r2SCAN+rVV10 predicts that glassy germanium-arsenic-selenium-sulfur (15 at.% Ge, 11 at.% As, 55 at.% Se and 19 at.% S) (remark: a learned potential made the glass) has a phonon entropy at 300 K of 4.70 k_B per atom and an energy of zero-point motion of 30.8 meV atom⁻¹.